{"compound": "trigonal CoF₆HgNi", "space_group": "P3̄1c", "method": "r2SCAN+U", "ηQ(Ni)": 0.00, "electric field gradient Vzz at Co [×10²¹ V/m²]": 10.1, "ηQ(Co)": 0.00}
{"compound": "orthorhombic In₃Rh", "space_group": "Cmcm", "method": "r2SCAN", "imaginary part of the interband dielectric function at 0.5 eV": 41, "imaginary part of the interband dielectric function at 0.75 eV": 47, "imaginary part of the interband dielectric function at 1 eV": 36, "imaginary part of the interband dielectric function at 1.25 eV": 29, "imaginary part of the interband dielectric function at 1.5 eV": 31, "imaginary part of the interband dielectric function at 2 eV": 21}
{"compound": "Pb2TeO5", "space_group": "C2/c", "system": "holes", "method": "r2SCAN + SOC", "S (600 K, doping 1e+18 cm⁻³) [uV/K]": 746, "S (600 K, doping 1e+19 cm⁻³) [uV/K]": 548, "S (600 K, doping 1e+20 cm⁻³) [uV/K]": 351, "S (600 K, doping 1e+21 cm⁻³) [uV/K]": 165}
{"compound": "CsCl-type InRh", "system": "for T = 300 K", "method": "r2SCAN", "frequency at 50% cumulative lattice thermal conductivity [cm^-1]": 100, "frequency at 90% cumulative lattice thermal conductivity [cm^-1]": 156}
{"compound": "monoclinic CsO₂Sb", "space_group": "C2/c", "method": "r2SCAN", "B0 [GPa]": 24}
{"compound": "tetragonal CHf₃N₂", "space_group": "I4/mmm", "method": "SevenNet-l3i5 (machine-learned potential)", "frequency of the lowest Γ-point optical mode (negative values denote imaginary frequencies) [cm^-1]": 108.4}
{"compound": "Rb3Pb2I2Br5", "space_group": "I4/mmm", "method": "r2SCAN+rVV10", "E_f [eV/atom]": -1.40}
{"compound": "Ca2InSn", "space_group": "P21/m", "method": "r2SCAN", "bare Drude plasma energy [eV]": 2.62, "smallest eigenvalue of the unscreened plasma frequency tensor [eV]": 1.32, "energy of the lowest-lying plasmon [eV]": 11.37, "opaque-surface solar absorptance α_sol [%]": 53, "visible transmittance T_vis at a film thickness of 10 nm [%]": 26, "hyperbolic window width [eV]": 0.38}